First-principles data

r2SCAN, with a core hole gives Al2Br2GaSe3 [P-3m1] (element: Se) an average Se 3d5/2 binding energy (core-hole method) of 54.97 eV and a largest Se 3d5/2 core-level shift between any two sites of 2.15 eV.